r²SCAN run on Al4 Co1 Cu3 (P4/mmm, No. 123), (103) surface finished: surface energy = 1.5 J/m2
r²SCAN run on La3Ni4 (R-3), (40-41) surface, no spin (remark: perhaps lowered by a distortion) finished: surface energy = 0.9 J/m2
r²SCAN run on Sr2SnO4 (P42/ncm), (001) surface finished: surface energy = 0.8 J/m2
r2SCAN+rVV10 run on Pr1 Rb1 S3 Zn1 (Cmcm, No. 63), (010) surface finished: surface energy = 0.4 J/m2
r²SCAN run on Co2 Th1 (I4₁/amd, No. 141), (110) surface finished: surface energy = 1.6 J/m2
r²SCAN run on Au1 Sn1 Y1 (P6₃mc, No. 186), (10-10) surface, top layer half a plane of Y, then AuSn finished: surface energy = 1.4 J/m2
r²SCAN run on Ir2 O6 Sr1 (P-31m, No. 162), (0001) surface (remark: may be polar) finished: surface energy = 1.1 J/m2
r²SCAN run on Ba1 Cl2 O6 (Fdd2, No. 43), (120) surface (remark: perhaps lowered by a distortion) finished: surface energy = 0.3 J/m2
r²SCAN run on pyrochlore Cd₂Ta₂O₇, (211) surface finished: surface energy = 1.6 J/m2
r2SCAN+SOC run on Hf1 Pd1 Ta1 Ti1 (P4mm, No. 99), (110) surface, 11.4 Å thick film (remark: doubtful: it includes the strain energy of another functional's geometry) finished: surface energy = 2.1 J/m2
r²SCAN run on Ge1 Sb1 Ti1 (P4/nmm, No. 129), (100) surface, top layer half a plane of Ge1 Sb1 Ti1, then Ge1 Sb1 Ti1 finished: surface energy = 1.3 J/m2
r²SCAN run on Al6 Mo1 Ti1 (P4/mmm, No. 123), (112) surface finished: surface energy = 1.6 J/m2
mBEEF run on Cu2 O3 (Fdd2, No. 43), (110) surface, 11.2 Å thick film (remark: doubtful: it includes the strain energy of another functional's geometry) finished: surface energy = 1.3 J/m2
r²SCAN run on Hf2 Mo1 Pt1 Si2 (Pmc2₁, No. 26), (110) surface, 10.1 Å thick film finished: surface energy = 2.5 J/m2
r²SCAN run on Bi2 K1 Na1 O12 Ti4 (R3, No. 146), (10-11) surface finished: surface energy = 0.8 J/m2
r²SCAN run on TiCu2 (P6/mmm), (10-10) surface, 10.9 Å film finished: surface energy = 2.3 J/m2
r²SCAN run on SrLaMgRuO6 (Pc), (11-2) surface (remark: may be polar) finished: surface energy = 1.5 J/m2
r2SCAN+rVV10 run on Se4 Y3 (C2/m, No. 12), (001) surface, top layer Se, then Y finished: surface energy = 0.6 J/m2
r²SCAN run on Mo1 Ni4 (I4/m, No. 87), (110) surface, top layer Ni, then Ni and Mo finished: surface energy = 2.8 J/m2
r²SCAN run on Cd1 O5 Ti2 (Cmcm, No. 63), (023) surface finished: surface energy = 0.8 J/m2
r2SCAN+U+rVV10 run on Mg2 Ni1 O3 (C2/m, No. 12), (131) surface finished: surface energy = 1.3 J/m2
r²SCAN run on spinel MgRh₂O₄, (331) surface finished: surface energy = 2.0 J/m2
r²SCAN run on Ga1 O3 Si1 (I4₁/a, No. 88), (101) surface (remark: perhaps lowered by a distortion) finished: surface energy = 0.9 J/m2
r2SCAN+D4 run on Cu2 H2 O6 S2 Se2 Y5 (R-3m, No. 166), (0001) surface finished: surface energy = 0.2 J/m2